DFT results

| formula | method | hole barrier from the first layer into the second [eV] | theoretical first layer's gap [eV] | theoretical second layer's gap [eV] |
|---|---|---|---|---|
| GaAs0.1875P0.8125/ZnS0.375Se0.625 on ZnS0.9375Te0.0625(110) | HSE06 + SOC | 0.660 | 1.958 | 2.637 |
| La0.5Y0.5ScO3/K0.5Ag0.5SbO3 on La0.5Y0.5ScO3(001) | a dielectric-dependent hybrid + SOC | -0.673 | 6.313 | 1.005 |